Formula & Functional & Potential well depth ΔE of the polar state [meV atom⁻¹] & Polarisation reversal barrier [meV atom⁻¹] \\
\hline
alpha-molybdic anhydride & r²SCAN+U, an upper bound & 0.0 & 0.0 \\